Simulation summary

K2Ag2ThTe4 (space group C2/m, No. 12) was studied in r²SCAN+rVV10, where its elastic constant (C44) equals 10.1 GPa, its elastic constant (C55) equals 14.4 GPa, its elastic constant (C66) equals 15.8 GPa, its elastic constant (C15) equals 0.6 GPa, its elastic constant (C25) equals -1.0 GPa and its elastic constant (C35) equals -1.7 GPa.

cubic antiperovskite rubidium auride oxide was studied in r²SCAN+rVV10, where its elastic constant (C11) equals 46.1 GPa, its elastic constant (C12) equals 7.2 GPa and its elastic constant (C44) equals 7.4 GPa.

Within r2SCAN, Zr3BS2 (space group C2/m) is found to have an elastic constant (C11) of 237 GPa, an elastic constant (C12) of 69.7 GPa, an elastic constant (C13) of 90.0 GPa, an elastic constant (C22) of 241 GPa, an elastic constant (C23) of 86.1 GPa and an elastic constant (C33) of 215 GPa.

K2LaAcTe4 (space group P2/m, No. 10) was studied in r²SCAN+rVV10, where its elastic constant (C11) equals 55.7 GPa, its elastic constant (C12) equals 15.8 GPa, its elastic constant (C13) equals 17.8 GPa, its elastic constant (C22) equals 55.7 GPa, its elastic constant (C23) equals 18.0 GPa and its elastic constant (C33) equals 37.0 GPa.

Within r2SCAN, AuGe2 (space group C2/c) is found to have an elastic constant (C11) of 68.5 GPa, an elastic constant (C12) of 59.2 GPa, an elastic constant (C13) of 66.5 GPa, an elastic constant (C22) of 95.9 GPa, an elastic constant (C23) of 89.2 GPa and an elastic constant (C33) of 135 GPa.

Within r2SCAN, Ti3Ni2Ga4 (space group C2/m, No. 12) is found to have an elastic constant (C11) of 243 GPa, an elastic constant (C12) of 87.1 GPa, an elastic constant (C13) of 80.3 GPa, an elastic constant (C22) of 277 GPa, an elastic constant (C23) of 93.3 GPa and an elastic constant (C33) of 234 GPa.

Within r2SCAN, thallium dihydrogen phosphite (TlH2PO3) (space group Pna21, No. 33) is found to have an elastic constant (C44) of 9.7 GPa, an elastic constant (C55) of 9.0 GPa and an elastic constant (C66) of 7.6 GPa.

NiMn3Cr2(PO4)6 (space group P1, No. 1) was studied in r²SCAN+U, where its elastic constant (C44) equals 47.8 GPa, its elastic constant (C55) equals 52.7 GPa, its elastic constant (C66) equals 53.8 GPa, its elastic constant (C14) equals -10.1 GPa, its elastic constant (C15) equals -6.5 GPa and its elastic constant (C16) equals 0.2 GPa.

Y3AgSn3 (space group C2/m) was studied in r2SCAN, where its elastic constant (C46) equals 0.4 GPa.

mercury(I) perrhenate (HgReO4) (space group P21/c, No. 14) was studied in r²SCAN+rVV10, where its elastic constant (C11) equals 36.4 GPa, its elastic constant (C12) equals 18.3 GPa, its elastic constant (C13) equals 17.3 GPa, its elastic constant (C22) equals 31.6 GPa, its elastic constant (C23) equals 22.3 GPa and its elastic constant (C33) equals 66.4 GPa.

Within r2SCAN, NiPd4Pt (space group C2/m, No. 12) is found to have an elastic constant (C46) of -15.9 GPa.

C12H18BBrN3P (space group P-1, No. 2) was studied in r²SCAN+rVV10, where its elastic constant (C45) equals -0.2 GPa, its elastic constant (C46) equals 1.9 GPa and its elastic constant (C56) equals -0.5 GPa.

Within r2SCAN, Zr2FeCo3 (space group P63/mmc, No. 194) is found to have an elastic constant (C11) of 235 GPa, an elastic constant (C12) of 108 GPa, an elastic constant (C13) of 104 GPa, an elastic constant (C33) of 265 GPa and an elastic constant (C44) of 43.4 GPa.

Within r2SCAN, Zr6Pt16Al7 (space group Fm-3m) is found to have an elastic constant (C11) of 320 GPa, an elastic constant (C12) of 140 GPa and an elastic constant (C44) of 71.2 GPa.

Mg4Pd2Sn3 (space group C2/m, No. 12) was studied in r2SCAN, where its elastic constant (C11) equals 87.3 GPa, its elastic constant (C12) equals 56.0 GPa, its elastic constant (C13) equals 49.6 GPa, its elastic constant (C22) equals 109 GPa, its elastic constant (C23) equals 58.1 GPa and its elastic constant (C33) equals 105 GPa.

LaGaBiSb (space group C2221) was studied in r²SCAN+rVV10, where its elastic constant (C44) equals 30.2 GPa, its elastic constant (C55) equals 58.2 GPa and its elastic constant (C66) equals 31.7 GPa.